First-principles data

With r2SCAN+rVV10, we obtain for Mo1 O8 P2 [#12] an energy above hull of 0.0 meV/atom, a cohesive energy of 5.47 eV/atom and a density of 3.60 g/cm³.
With r2SCAN with HSE06 band edges, we obtain for interstitial Bi in Bi2W2O9 [Pbcn] (in the growth that favours it most) a formation energy with Fermi level at valence band top (charge +3) of -6.42 eV.